{"formula": "SrPt4Sb4P2", "sg": "Cc", "xc": "PET-OMat-S (machine-learned potential)", "unit-cell volume (Z = 4) [Å³]": 989.2}
{"formula": "open-framework elemental silicon (Si24)", "sg": "Cmcm, no. 63", "xc": "PET-OMat-S (machine-learned potential)", "unit-cell volume (24 atoms) [Å³]": 528.4}
{"formula": "rhombohedral CaCd₂ZnSe₄", "sg": "R3m, no. 160", "xc": "MACE-MPA-0 (machine-learned potential)", "unit-cell volume (hexagonal axes, 24 atoms) [Å³]": 721.5}
{"formula": "monoclinic Fe₂Ir", "sg": "C2/m, no. 12", "xc": "MACE-MPA-0 (machine-learned potential)", "unit-cell volume [Å³]": 154.0, "number of formula units Z": 4, "volume per atom [Å³]": 12.83}
{"formula": "tetragonal Y₂NBi", "sg": "P4/nmm, no. 129", "xc": "r2SCAN", "unit-cell volume (Z = 2) [Å³]": 187.4, "volume per atom [Å³]": 23.42}
{"formula": "hexagonal Pd₂Si (dipalladium silicide)", "sg": "P6₃/mmc, no. 194", "xc": "PBEsol", "unit-cell volume (6 atoms) [Å³]": 83.37, "volume per atom [Å³]": 13.90}
{"formula": "HfZr2Ni4Ge4", "sg": "Immm", "xc": "PET-OMat-S (machine-learned potential)", "unit-cell volume (22 atoms) [Å³]": 333.6}
{"formula": "hexagonal CdS (cadmium(II) sulfide)", "sg": "P6₃mc, no. 186", "xc": "MACE-MPA-0 (machine-learned potential)", "unit-cell volume [Å³]": 421.0, "number of atoms in the cell": 16, "volume per atom [Å³]": 26.31}